Computed values

NiClI (R3m), sheet, 3 layers by PET-OMat-S+D3(BJ) (machine-learned potential) -> energy of cleavage 0.4 J/m²
ordered W0.5Mo0.5SSe (Pm, #6), 2D form, 1-layer by PBE+D3(BJ) -> energy of cleavage 0.5 J/m²
skippenite (Bi2Se2Te) (R-3m, #166), 2D form, 1-layer by PBE+D3(BJ) -> energy of cleavage 0.4 J/m²
rhombohedral molybdenum disulphide, 2D form, 4 ML by LDA -> energy of cleavage 0.4 J/m²
MoSTe (R3m, #160), 2D form, 4 ML by PET-MAD-S 1.6+D3(BJ) (machine-learned potential) -> energy of cleavage 0.6 J/m²
ScCuAsCl (R3m, #160), 2D form, 1-layer by LDA (remark: doubtful) -> energy of cleavage 0.2 J/m²
gallium(II) sulfide (R-3m, #166), 2D form, 3 ML by rev-vdW-DF2 -> energy of cleavage 0.3 J/m²
ordered SnS0.5Se0.5 (Amm2, #38), 2D form, 2 ML by r2SCAN+rVV10 -> energy of cleavage 0.5 J/m²